First-principles data

formula & symmetry & method & distance to the next valence band of its spin [eV] \\
\hline
Ca2Ag2IrO6 & C2/m & r2SCAN & 0.33 \\
orthorhombic ReO2 & - & r2SCAN & 0.00 \\
spinel CuFeRh4S8 & - & r2SCAN & 0.00 \\
Na6IrO6 & R-3 & r2SCAN & 0.00 \\
CuCoV4O12 & P1 & r2SCAN+U & 0.01 \\
cubic FrUSe3 & #221 & r2SCAN+rVV10 & 0.00 \\
RaGdAgTe3 & Cmcm & r2SCAN+rVV10 & 0.01 \\
C6H4Cl2CuN2 & P21/c & r2SCAN+rVV10 & 0.00 \\